Crystal	Space group	Case	Method	Result
Nb6Pt3CuNi2	C2/m	-	HSE	mean atomic volume 15.1 Å3/atom
α-osmium tetraphosphide	-	for T = 600 K	r²SCAN	lattice thermal conductivity along the a axis 8.7 W/mK; κ$_{ph}$ ∥ b 8.9 W/mK; c-axis lattice thermal conductivity 11 W/mK
KNaCmNbO5	P4/nmm	-	r²SCAN	formation energy -2.85 eV/atom
MnPt2Zn	I4/mmm	-	r²SCAN	rigidity modulus 73.5 GPa; Young's modulus E 195 GPa; ν 0.33; density 14.7 g/cm^3; bulk modulus B 187 GPa; universal anisotropy index A^U 0.69
NiAs-type CuSn	-	-	r²SCAN	pressure shift rate of the highest-frequency vibrational mode 5.9 cm-1/GPa; γ$_i$ of the highest-frequency mode 2.32; minimum mode Grüneisen parameter for frequencies at or above 50 cm-1 2.1; K 90 GPa
AgAu$_5$Al$_4$	Immm	-	r²SCAN	electronic DOS at the Fermi energy 0.28 per eV per atom
Sc$_{11}$Ti$_{13}$N$_{22}$	C2/m	dilute solid solution of copper	r²SCAN	dilute heat of solution of Cu 3.46 eV; E$_{sol}$(Cu) at the solubility limit 3.46 eV; relaxation volume of the Cu solute 1.3 Å^3; change in heat of solution ΔH$_{sol}$ on going from the elemental reference to saturation 0.00 eV
potassium fluoroselenite	P2$_1$/m	mobile electrons	HSE06 + SOC	Seebeck coefficient at room temperature and a carrier concentration of 1e+18 cm⁻³ -647 uV/K; Seebeck coefficient at room temperature and a carrier concentration of 1e+19 cm⁻³ -448 uV/K; Seebeck coefficient at room temperature and a carrier concentration of 1e+20 cm⁻³ -253 uV/K; Seebeck coefficient at room temperature and a carrier concentration of 1e+21 cm⁻³ -93 uV/K
Ag$_2$Zn$_2$F$_7$	Fd$\bar{3}$m	-	r²SCAN	B$_0$ 100 GPa
Ag$_5$MnBr$_{12}$	C2/m	-	r²SCAN	average Mn spin magnetic moment within the atomic sphere 3.88 μ_B
Ti$_3$C	Immm	-	r²SCAN	lowest optical-branch frequency at the BZ center (negative for an imaginary mode) 180.5 1/cm
Na$_{12}$Nb$_4$O$_{15}$(O$_2$)	P1	(110) surface	r²SCAN	surface energy γ 0.71 J/m²